| Crystal | Symmetry | Method | Result |
|---|---|---|---|
| Cd2ZrTiO6 | P4/mmm | PBEsol | unit-cell volume 125.9 Å³; number of formula units Z 1 |
| antifluorite Li2Te | - | PBE+D3(BJ) | unit-cell volume (12 atoms) 256.1 Å³ |
| B1 AlAs | - | PBE | unit-cell volume (8 atoms) 149.3 Å³; volume per atom 18.67 Å³ |
| Sb2(NH3)NHCl12 | P1 | r2SCAN+D4 | unit-cell volume (Z = 1) 460.0 Å³; volume per atom 23.00 Å³ |
| cubic TaO (tantalum oxide) | Pm-3m, No. 221 | PBEsol | unit-cell volume (Z = 3) 73.62 Å³ |
| orthorhombic Ba2SnO4 (barium tin oxide) | Fddd, No. 70 | r2SCAN | unit-cell volume (56 atoms) 1131 Å³; volume per atom 20.19 Å³ |
| cubic HfTiN2 (hafnium titanium nitride) | Fd-3m, No. 227 | r2SCAN | unit-cell volume 678.4 Å³; number of formula units Z 16 |
| tetragonal NbNi2Al intermetallic | P4/mmm, No. 123 | MS-B86bl | unit-cell volume 51.52 Å³; number of atoms in the cell 4 |